Computed values

La6Pt5Cu [P-1, triclinic]
functional: DFT (r2SCAN)
⟨V_Bader⟩(La): 21.8 Å^3
⟨V_Bader⟩(Pt): 29.5 Å^3
⟨V_Bader⟩(Cu): 21.4 Å^3

RbKZn2As2 [P-3m1, trigonal]
functional: r2SCAN+rVV10
⟨V_Bader⟩(Rb): 28.4 Å^3
⟨V_Bader⟩(K): 21.6 Å^3
⟨V_Bader⟩(Zn): 19.8 Å^3
⟨V_Bader⟩(As): 35.4 Å^3

Mg3Hf5 [Pmm2, orthorhombic]
functional: DFT (r2SCAN)
⟨V_Bader⟩(Mg): 9.4 Å^3
⟨V_Bader⟩(Hf): 29.8 Å^3

Ba3Cr2NpO9 [P-3m1]
functional: r2SCAN+U
⟨V_Bader⟩(Ba): 21.1 Å^3
⟨V_Bader⟩(Cr): 7.9 Å^3
⟨V_Bader⟩(Np): 13.3 Å^3
⟨V_Bader⟩(O): 12.4 Å^3

SrCa2YPt [P4/mmm, tetragonal]
functional: DFT (r2SCAN)
⟨V_Bader⟩(Sr): 35.3 Å^3
⟨V_Bader⟩(Ca): 19.6 Å^3
⟨V_Bader⟩(Y): 44.9 Å^3
⟨V_Bader⟩(Pt): 62.3 Å^3

Ag5BiF8 [I-4, tetragonal]
functional: DFT (r2SCAN)
⟨V_Bader⟩(Ag): 17.2 Å^3
⟨V_Bader⟩(Bi): 15.1 Å^3
⟨V_Bader⟩(F): 11.9 Å^3

K3Ca2TcO6 [C2/m]
functional: DFT (r2SCAN)
⟨V_Bader⟩(K): 17.8 Å^3
⟨V_Bader⟩(Ca): 11.8 Å^3
⟨V_Bader⟩(Tc): 10.2 Å^3
⟨V_Bader⟩(O): 14.8 Å^3

Pt12CuSn3 [P4/mmm, tetragonal]
functional: DFT (r2SCAN)
⟨V_Bader⟩(Pt): 16.9 Å^3
⟨V_Bader⟩(Cu): 10.2 Å^3
⟨V_Bader⟩(Sn): 13.4 Å^3

SrCa2MnCl8 [P2/m, monoclinic]
functional: r2SCAN+U+rVV10
⟨V_Bader⟩(Sr): 18.8 Å^3
⟨V_Bader⟩(Ca): 13.2 Å^3
⟨V_Bader⟩(Mn): 11.6 Å^3
⟨V_Bader⟩(Cl): 33.1 Å^3

FePt9Ga2 [P4/mmm, tetragonal]
functional: DFT (r2SCAN)
⟨V_Bader⟩(Fe): 9.4 Å^3
⟨V_Bader⟩(Pt): 16.5 Å^3
⟨V_Bader⟩(Ga): 10.3 Å^3

ZrReSi [P-62m, hexagonal]
functional: DFT (r2SCAN)
⟨V_Bader⟩(Zr): 12.6 Å^3
⟨V_Bader⟩(Re): 20.1 Å^3
⟨V_Bader⟩(Si): 15.4 Å^3

GdPd2Cd [P63/mmc, hexagonal]
functional: DFT (r2SCAN)
⟨V_Bader⟩(Gd): 17.7 Å^3
⟨V_Bader⟩(Pd): 21.8 Å^3
⟨V_Bader⟩(Cd): 20.0 Å^3

MnAl2 [C2/c]
functional: DFT (r2SCAN)
⟨V_Bader⟩(Mn): 17.4 Å^3
⟨V_Bader⟩(Al): 12.5 Å^3

K3PO4 (TKP) [Pnma, orthorhombic]
functional: DFT (r2SCAN)
⟨V_Bader⟩(K): 19.4 Å^3
⟨V_Bader⟩(P): 2.9 Å^3
⟨V_Bader⟩(O): 17.6 Å^3

RaSeF [C2/m, monoclinic]
functional: r2SCAN+rVV10
⟨V_Bader⟩(Ra): 28.7 Å^3
⟨V_Bader⟩(Se): 34.2 Å^3
⟨V_Bader⟩(F): 15.0 Å^3

CaAg4F6 [P1, triclinic]
functional: DFT (r2SCAN)
⟨V_Bader⟩(Ag): 17.5 Å^3
⟨V_Bader⟩(Ca): 11.5 Å^3
⟨V_Bader⟩(F): 12.7 Å^3

CaInF3 [R3m]
functional: DFT (r2SCAN)
⟨V_Bader⟩(Ca): 12.1 Å^3
⟨V_Bader⟩(In): 29.3 Å^3
⟨V_Bader⟩(F): 15.5 Å^3

Ba2Ag8S7 [Pmn21, orthorhombic]
functional: DFT (r2SCAN)
⟨V_Bader⟩(Ag): 19.6 Å^3
⟨V_Bader⟩(Ba): 25.9 Å^3
⟨V_Bader⟩(S): 24.6 Å^3

YOs4P12 [Im-3]
functional: DFT (r2SCAN)
⟨V_Bader⟩(Y): 14.7 Å^3
⟨V_Bader⟩(Os): 16.6 Å^3
⟨V_Bader⟩(P): 15.2 Å^3

MnCu5In2 [P4/mmm, tetragonal]
functional: DFT (r2SCAN)
⟨V_Bader⟩(Mn): 12.6 Å^3
⟨V_Bader⟩(Cu): 13.6 Å^3
⟨V_Bader⟩(In): 16.9 Å^3

BaPt2Cu [R3m, rhombohedral]
functional: DFT (r2SCAN)
⟨V_Bader⟩(Ba): 28.2 Å^3
⟨V_Bader⟩(Pt): 24.8 Å^3
⟨V_Bader⟩(Cu): 15.7 Å^3

BaAg2O3 [Pmmn]
functional: DFT (r2SCAN)
⟨V_Bader⟩(Ag): 18.9 Å^3
⟨V_Bader⟩(Ba): 23.4 Å^3
⟨V_Bader⟩(O): 13.7 Å^3

TiCu5Ga2 [P4/mmm]
functional: DFT (r2SCAN)
⟨V_Bader⟩(Ti): 10.0 Å^3
⟨V_Bader⟩(Cu): 12.9 Å^3
⟨V_Bader⟩(Ga): 14.0 Å^3

YSc2Sn [Cmcm]
functional: DFT (r2SCAN)
⟨V_Bader⟩(Y): 19.0 Å^3
⟨V_Bader⟩(Sc): 19.3 Å^3
⟨V_Bader⟩(Sn): 44.3 Å^3